Simulation summary

Within r2SCAN, Ni2Ga3 (P-3m1) is found to have an interband ε2 (0.5 eV) of 28, an interband ε2 (0.75 eV) of 11, an interband ε2 (1 eV) of 9.7, an interband ε2 (1.25 eV) of 19, an interband ε2 (1.5 eV) of 15 and an interband ε2 (2 eV) of 17.